Compound	Symmetry	Case	Theory	Remark	Result
SrZrP$_{2}$O$_{8}$	P$\bar{1}$, no. 2	O self-interstitial (O$_{i}$), in the growth limit that most favours this defect	r2SCAN with HSE06 band edges	-	defect formation energy at the valence band maximum (q = +1) 1.42 eV; defect formation energy at the valence band maximum (q = 0) 3.07 eV; defect formation energy at the valence band maximum (q = -1) 6.58 eV; defect formation energy at the valence band maximum (q = -2) 9.58 eV
C$_{22}$H$_{8}$F$_{8}$	P$\bar{1}$, no. 2	F vacancy (V$_{F}$), Wyckoff position 2i (0.49, 0.99, 0.35), at the chemical potential limit that most favours the defect	r2SCAN+rVV10 with HSE06 band edges	-	defect formation energy at the valence band maximum (q = 0) 1.81 eV; defect formation energy at the valence band maximum (q = -1) 3.42 eV
pyrite-type RuTe$_{2}$	-	I replacing Te (I$_{Te}$), in the growth limit that most favours this defect	r2SCAN with HSE06 band edges	-	defect formation energy at the valence band maximum (q = +1) 0.54 eV; defect formation energy at the valence band maximum (q = 0) 1.27 eV
ZnCd$_{2}$MgO$_{4}$	Imma, no. 74	Zn vacancy (V$_{Zn}$), in the growth limit that most favours this defect	r2SCAN with HSE06 band edges	-	defect formation energy at the valence band maximum (q = +2) 3.22 eV; defect formation energy at the valence band maximum (q = -1) 4.17 eV; defect formation energy at the valence band maximum (q = -2) 4.65 eV
wolframite-type NbScO$_{4}$	P2/c, no. 13	Sc vacancy (V$_{Sc}$), in the growth limit that most favours this defect	r2SCAN with HSE06 band edges	further charges may be stable	defect formation energy at the valence band maximum (q = +2) 2.41 eV; defect formation energy at the valence band maximum (q = +1) 3.98 eV; defect formation energy at the valence band maximum (q = 0) 5.73 eV; defect formation energy at the valence band maximum (q = -1) 7.67 eV; defect formation energy at the valence band maximum (q = -3) 10.37 eV
Sr$_{2}$BaO$_{3}$	Immm, no. 71	Cl replacing O (Cl$_{O}$), Wyckoff site 4j, x = 0.5, y = 0, z = 0.18, optimal growth conditions for forming the defect	r2SCAN with HSE06 band edges	further charges may be stable	defect formation energy at the valence band maximum (q = 0) 2.23 eV
ZnMgSe$_{2}$	Pmn2$_{1}$, no. 31	Co replacing Mg (Co$_{Mg}$), in the growth limit that most favours this defect	r2SCAN+rVV10 with HSE06 band edges	-	defect formation energy at the valence band maximum (q = +2) 0.61 eV; defect formation energy at the valence band maximum (q = +1) -0.04 eV; defect formation energy at the valence band maximum (q = 0) 0.14 eV; defect formation energy at the valence band maximum (q = -1) 2.82 eV
MoZnBa$_{2}$O$_{6}$	Fm$\bar{3}$m, no. 225	K replacing Ba (K$_{Ba}$), in the growth limit that most favours this defect	r2SCAN with HSE06 band edges	-	defect formation energy at the valence band maximum (q = +1) 1.43 eV; defect formation energy at the valence band maximum (q = 0) 2.06 eV; defect formation energy at the valence band maximum (q = -1) 2.75 eV
GaAg$_{2}$BO$_{4}$	I$\bar{4}$, no. 82	Ga vacancy (V$_{Ga}$), host decomposition products as atomic reservoirs	r2SCAN with HSE06 band edges	-	defect formation energy at the valence band maximum (q = -2) 4.33 eV; defect formation energy at the valence band maximum (q = -3) 6.59 eV
AuBaSF	Cmme, no. 67	La replacing Ba (La$_{Ba}$), in the growth limit that most favours this defect	r2SCAN with HSE06 band edges	further charges may be stable	defect formation energy at the valence band maximum (q = +1) -0.12 eV
InS	R3m, no. 160	Se replacing S (Se$_{S}$), under growth conditions most conducive to the defect, on the 3a site at (0, 0, 0.5)	r2SCAN+rVV10 with HSE06 band edges	-	defect formation energy at the valence band maximum (q = 0) 0.04 eV
Mg2PN3	Cmc21	Si on N's site, site 8b at 0.14 0.2 0.55, in the growth that favours it most	r2SCAN with HSE06 band edges	-	defect formation energy at the valence band maximum (q = +3) 4.18 eV; defect formation energy at the valence band maximum (q = +2) 4.69 eV; defect formation energy at the valence band maximum (q = +1) 5.95 eV; defect formation energy at the valence band maximum (q = 0) 7.43 eV; defect formation energy at the valence band maximum (q = -1) 9.99 eV